Calculated properties

| formula | space group | functional | result |
|---|---|---|---|
| Al3Ga3N4As2 | Cm, #8 | PET-OMat-S (machine-learned potential) | unit-cell volume (24 atoms) 349.2 Å³ |
| LuNiO3 | P21/c | r2SCAN+U | cell volume (20 atoms) 205.6 Å³ |
| Nb2WAl | P4/mmm | r²SCAN | unit-cell volume (4 atoms) 67.52 Å³; volume per atom 16.88 Å³ |
| FeB-type TiSi | Pnma | rMS-RPBEl | unit cell volume (Z = 4) 119.3 Å³ |
| InTlSe2O6F2 | Pm, #6 | PBEsol+D3(BJ) | unit-cell volume 181.1 Å³; number of formula units Z 1 |
| KCO2H | Cmcm | PBEsol | unit cell volume (Z = 4) 274.6 Å³; volume per atom 13.73 Å³ |
| AlPdRhTi | I-4m2, #119 | r²SCAN | unit cell volume 115.4 Å³; number of formula units Z 2 |
| ZrCSi2Te8 | P3m1, #156 | PBE+D3(BJ) | unit cell volume (12 atoms) 647.1 Å³ |